DFT results

When a random alloy of SrRh0.5Ir1.5 (Fd-3m) is calculated with r2SCAN, the mixing energy is -7.1 meV/atom, the Ω (regular solution model) is -0.057 eV per shared site, the spin magnetisation per atom is 0.00 μB per atom, the mass density is 12.4 g/cm³ and the volume expansion relative to Vegard's rule is 0.3 %.